With r²SCAN+rVV10, we obtain for Ga1 Ge2 Sb1 Te6 in P1 a unit cell volume of 335.3 Å³ and a number of formula units Z of 1.
With r²SCAN, we obtain for Au1 Ca1 La1 Si3 in Fmmm a unit cell volume of 1057 Å³, a number of atoms in the cell of 48 and a volume per atom of 22.02 Å³.
With PBE, we obtain for O3 S1 Zr2 in Pmm2 a unit cell volume (12 atoms) of 203.3 Å³.
With r²SCAN, we obtain for Ru1 V1 W1 in P4/nmm a unit cell volume of 86.19 Å³ and a number of formula units Z of 2.